Q: What does GW (G₀W₀@PBE) give for Mg2CaAs2 (No. 164) (at 1 gigapascals)?
A: The calculated band gap is 2.0 eV.